Computed values

formula  symmetry  case  method  phononic part of the thermal conductivity [W/(m·K)]  lattice thermal conductivity without isotope scattering [W/(m·K)]  κ$_{ph}$ with boundary scattering for 100 nm grains [W/(m·K)]  lattice thermal diffusivity [mm²/s]  volumetric specific heat at constant volume [MJ/(m³ K)]  heat-capacity-weighted relative anharmonic linewidth (% of phonon frequency)
Y$_2$PdO$_4$  Pbca  T = 300 K  r2SCAN meta-GGA  8.4  8.5  6.3  3.3  2.53  1.9